Calculated properties

Within PBEsol, Ag2SrSnCl6 (space group R3) is found to have a volume of the unit cell (hexagonal axes) of 796.5 Å³ and a number of formula units Z of 3.

Within r2SCAN, InGa3Se4 (space group P63mc) is found to have a volume of the unit cell of 430.7 Å³ and a number of formula units Z of 2.

HfNbCN (space group R3m) was studied in PET-OMAD-S (machine-learned potential), where its volume of the unit cell (hexagonal axes, Z = 3) equals 135.3 Å³ and its volume per atom equals 11.27 Å³.

Within PET-OMAD-S (machine-learned potential), In2AsSb (space group P-4m2) is found to have a volume of the unit cell of 125.4 Å³ and a number of formula units Z of 1.

Within r2SCAN, NaRhBi (space group P4/nmm) is found to have a volume of the unit cell of 138.8 Å³ and a number of formula units Z of 2.

Within PBEsol, Mn2InSbO6 (space group R3) (remark: not the ground state) is found to have a volume of the unit cell (hexagonal axes) of 355.3 Å³, a number of atoms in the cell of 30 and a volume per atom of 11.84 Å³.

LiMgN (space group P3m1) was studied in r2SCAN, where its volume of the unit cell (9 atoms) equals 93.24 Å³.

CaPd5Si (space group P4/mmm) was studied in PBEsol, where its volume of the unit cell equals 111.4 Å³ and its number of atoms in the cell equals 7.

CaRu2Al2B (space group P4/mmm) was studied in r2SCAN+rVV10, where its volume of the unit cell equals 96.30 Å³, its number of atoms in the cell equals 6 and its volume per atom equals 16.05 Å³.

Within EAM (force field), FePt (space group R-3m) is found to have a volume of the unit cell (hexagonal axes, 6 atoms) of 75.82 Å³.

BC2N (space group Pmm2) was studied in PBE, where its volume of the unit cell equals 23.74 Å³ and its number of formula units Z equals 1.

Within PET-MAD-S 1.6 (machine-learned potential), ZrTi7Se8 (space group Cm) is found to have a volume of the unit cell of 574.7 Å³, a number of formula units Z of 2 and a volume per atom of 17.96 Å³.